tetragonal RhSrTi (No. 129); r2SCAN; interband ε2 at 0.5 eV 22; interband ε2 at 0.75 eV 20; interband ε2 at 1 eV 21; interband ε2 at 1.25 eV 24; interband ε2 at 1.5 eV 20; interband ε2 at 2 eV 14
perovskite LuNiO3 (No. 62); r2SCAN; crystallographic density Dx 9.17 g/cm^3; energy relative to competing phases -26 meV atom⁻¹; E_coh 6.00 eV/atom
BaSi2-type BaGe2; r2SCAN+rVV10; net magnetic moment μ 0.00 μB/atom
Ga12PoS11 (P31m); HSE06+D3; theoretical band gap in the presence of spin-orbit coupling 1.93 eV; crystallographic density Dx 4.43 g/cm^3; energy relative to competing phases 18 meV atom⁻¹